DFT results

V₂AlC contact to GaP(110) by r2SCAN with HSE06 band edges (remark: this method failed its lab check) → Ec − EF at the interface 0.99 eV, EF − Ev at the interface 1.24 eV
WC(10-10)/SrCN₂(01-12) interface by r2SCAN+rVV10 with HSE06 band edges (remark: this method failed a lab check: a barrier's change between two metals on one substrate) → Ec − EF at the interface 2.15 eV, EF − Ev at the interface 2.26 eV
Tm on InAlAs2(001) by r2SCAN with HSE06 band edges (remark: this method failed a lab check: a barrier's change between two contacts on one III–V crystal; this method failed a lab check: a barrier's change between two nitrides or other such compounds on Si or Ge; 4f levels left out) → Ec − EF at the interface 0.54 eV, EF − Ev at the interface 0.82 eV
VB₂(10-12)/GaSb(100) interface, coincidence cell 2 by r2SCAN+rVV10 with HSE06 band edges (remark: this method failed a lab check: a barrier's change between two metals on one substrate) → Ec − EF at the interface 0.546 eV, EF − Ev at the interface 0.0687 eV
C2/m TaAs2(20-1) on P63mc BeO(10-10) by r2SCAN+rVV10 with HSE06 band edges (remark: this method failed a lab check: a barrier's change between two metals on one substrate) → Ec − EF at the interface 5.97 eV, EF − Ev at the interface 3.63 eV
Pm-3m RuAl(110) on R-3 MgPdF6(01-12) by r2SCAN+rVV10 with HSE06 band edges (remark: this method failed a lab check: a barrier's change between two metals on one substrate) → Ec − EF at the interface 0.86 eV, EF − Ev at the interface 3.38 eV
Ru substituting for Ni at the NiSi(010)/Si(001) interface, incorporated dose: 1.69x10^14 at/cm2 by r²SCAN (remark: an idealized interface; this method failed its lab check) → electron Schottky barrier height 0.59 eV, Schottky barrier height to p-type material, φBp 0.19 eV
CrSi on Si(110), with segregated Ag by r2SCAN with HSE06 band edges (remark: this method failed its lab check) → Ec − EF at the interface 0.55 eV, EF − Ev at the interface 0.57 eV
Cu₃Al(001)/ZrS₂(0001) interface by r2SCAN+rVV10 with HSE06 band edges (remark: this method failed a lab check: a barrier's change between two metals on one substrate) → Ec − EF at the interface 0.23 eV, EF − Ev at the interface 1.44 eV
Pm-3n Nb3Te(100) on Fm-3m LaN(100) by r2SCAN+rVV10 with HSE06 band edges (remark: this method failed a lab check: a barrier's change between two metals on one substrate) → Ec − EF at the interface -0.385 eV, EF − Ev at the interface 1.03 eV
Fm-3m TiC(100) on Pmc21 ScAlN2(100) [wurtzite (11-20)] by r2SCAN+rVV10 with HSE06 band edges (remark: this method failed a lab check: a barrier's change between two metals on one substrate) → Ec − EF at the interface 2.06 eV, EF − Ev at the interface 2.15 eV
TaP(101)/Y₃Al₅O₁₂(110) interface by r2SCAN+rVV10 with HSE06 band edges (remark: this method failed a lab check: a barrier's change between two metals on one substrate) → Ec − EF at the interface 2.16 eV, EF − Ev at the interface 4.08 eV
I4/mmm In(001) on F-43m BeS(100), fit 2 by r2SCAN+rVV10 with HSE06 band edges (remark: this method failed a lab check: a barrier's change between two metals on one substrate) → Ec − EF at the interface 1.83 eV, EF − Ev at the interface 2.25 eV
ZrS₂ monolayer/NbN(100) by r2SCAN+rVV10 with HSE06 band edges (remark: this method failed a lab check: a barrier's change between two contacts, against spectra) → Ec − EF at the interface 0.325 eV, EF − Ev at the interface 1.661 eV
LaSn₃(100)/MgTi₂O₅(001) interface by r2SCAN+rVV10 with HSE06 band edges (remark: this method failed a lab check: a barrier's change between two metals on one substrate) → Ec − EF at the interface 0.52 eV, EF − Ev at the interface 3.93 eV
film of amorphous B₂Ba₂O₅ on GaN by r2SCAN with hybrid band edges (remark: a learned potential made the glass; this method failed a lab check: barrier for electrons) → conduction band offset (B₂Ba₂O₅ relative to GaN) 2.083 eV